Q: What does GGA-PBEsol give for WRuCuAl5 in P4/mmm?
A: The unit cell volume is 112.1 Å³ and the number of formula units Z is 1.

Task: estimate the r²SCAN result for Bi₃La₄Te in Pm-3m.
Answer: unit cell volume (8 atoms) 290.0 Å³

Q: What does DFT-LDA give for TaTe4 in P4/mcc?
A: The unit cell volume is 281.0 Å³, the number of formula units Z is 2 and the volume per atom is 28.10 Å³.

Task: estimate the PET-OMAD-S (machine-learned potential) result for In₄Sc₄Te₇Se in R3m.
Answer: unit cell volume (hexagonal axes) 1376 Å³ and number of formula units Z 3

Task: estimate the r²SCAN result for AlBeLuO₄ in Pnma.
Answer: unit cell volume (Z = 4) 282.8 Å³ and volume per atom 10.10 Å³

Task: estimate the r2SCAN+rVV10 result for 1T-IrTe₂.
Answer: unit cell volume (3 atoms) 73.05 Å³

Q: What does r2SCAN+U give for Sr2CrOsO6 in R32?
A: The unit cell volume (hexagonal axes, Z = 6) is 718.2 Å³ and the volume per atom is 11.97 Å³.

Q: What does GGA-PBEsol give for KLaZr2O6 in P4/mmm?
A: The unit cell volume (Z = 1) is 138.7 Å³ and the volume per atom is 13.87 Å³.

Task: estimate the r2SCAN+rVV10 result for RhCdIn in Imma.
Answer: unit cell volume 247.2 Å³ and number of atoms in the cell 12

Q: What does GGA-PBEsol give for Ba2RuNbO6 in P4/mmm?
A: The unit cell volume is 130.6 Å³ and the number of formula units Z is 1.

Task: estimate the r²SCAN result for Ni3Ti-type Pd₃Hf.
Answer: unit cell volume (16 atoms) 252.5 Å³

Task: estimate the GGA-PBEsol result for ZnAsInS₄ in Imma.
Answer: unit cell volume (28 atoms) 576.6 Å³